Simulation summary

## monoclinic KAlF4 (P2_1/m, no. 11), electrons as charge carriers
HSE06 with spin–orbit coupling results
thermopower S with 1e+18 carriers/cm³ at 600 K: -510 uV/K
thermopower S with 1e+19 carriers/cm³ at 600 K: -314 uV/K
thermopower S with 1e+20 carriers/cm³ at 600 K: -136 uV/K

## monoclinic La4AuPTe2 (P2/m, no. 10)
r²SCAN+rVV10 results
DOS(EF) (with SOC): 0.76 per eV per atom

## tetragonal PdBe12 (I4/mmm, no. 139)
DFT-r2SCAN results
Be–Be nearest-neighbor distance: 2.09 Å
shortest Pd–Be distance: 2.53 Å

## trigonal Ti8Sn4ON3 (P-3m1, no. 164)
DFT-r2SCAN results
mean net atomic charge of Ti from Bader analysis: 1.40 e
mean net atomic charge of Sn from Bader analysis: -0.94 e
mean net atomic charge of O from Bader analysis: -1.55 e
mean net atomic charge of N from Bader analysis: -1.96 e

## orthorhombic CaO2 (Cmcm, no. 63), on the lattice of SrO2
DFT (LDA) results
frequency of the lowest Γ-point optical mode (negative values denote imaginary frequencies): 92.12 1/cm

## triclinic C13H16N2S (P-1, no. 2)
r²SCAN+rVV10 shifted to the HSE06 gap results
optical absorption edge at 1 μm⁻¹ (direct transitions only): 4.37 eV
computed blueshift of the absorption onset from the bandgap: 0.07 eV
optical absorption edge at 10 μm⁻¹ (direct transitions only): 4.43 eV
α_direct at λ = 589 nm: 0.00 per μm
theoretical maximum power conversion efficiency of a 0.5 μm thick solar cell from direct absorption: 0.0 %

## K2Sn2S5 (C2/c)
r²SCAN+rVV10 and r²SCAN results
αe: 1.66
polaron binding energy for electrons: 49 meV
Frohlich coupling strength for holes: 3.03
h⁺ polaron binding energy: 91 meV
polaron mass for holes: 3.2 m_e
average ħω_LO: 29 meV

## orthorhombic SrAl (Pmmn, no. 59)
DFT-r2SCAN results
relative change in magnetic moment per unit volumetric strain, (dM/M)/(dV/V): 1.26
K: 32.4 GPa